Within r2SCAN meta-GGA, KCr3S5 (C2/m) (remark: the magnetic order is undecided) is found to have a total spin moment of 3.00 μB/formula unit.

Within r2SCAN meta-GGA, orthorhombic ytterbium fluoride (remark: the magnetic order is undecided) is found to have a total spin moment of 1.0 μB/formula unit.